Calculated properties

TaS5 [P21/m] by r²SCAN -> unit cell volume 269.2 Å³, number of atoms in the cell 12, volume per atom 22.43 Å³